[r²SCANh] monoclinic BiVO2(SeO3)2 (P21/c, no. 14), at the r2SCAN geometry: calculated minimum direct band gap = 3.45 eV
[DFT-HSE06] trigonal RbLiPaCl6 (P-31c, no. 163): calculated minimum direct band gap = 3.46 eV
[GW (G₀W₀@r²SCAN)] trigonal Cd2SeS (P3m1, no. 156): calculated minimum direct band gap = 2.01 eV, QP weight at the VBM = 0.77, CBM quasiparticle weight Z = 0.81, calculated E_gap with SO coupling = 1.92 eV, calculated SOC-corrected minimum direct gap = 1.92 eV
[DFT-HSE06] rhombohedral PbCo2SbO6 (R3, no. 146): calculated minimum direct band gap = 3.60 eV, calculated E_gap with SO coupling = 3.48 eV
[r²SCAN+U] triclinic V4O3F9 (P1, no. 1): calculated minimum direct band gap = 0.90 eV
[r²SCAN+U] cubic MnZrF6: calculated minimum direct band gap = 4.74 eV
[DFT-HSE06] antiperovskite Li3OBr (Pm-3m): calculated minimum direct band gap = 5.88 eV, calculated E_gap with SO coupling = 5.85 eV
[DFT-HSE06] Mg3FeRu3Sb2TeO20 (Cmm2): calculated minimum direct band gap = 0.98 eV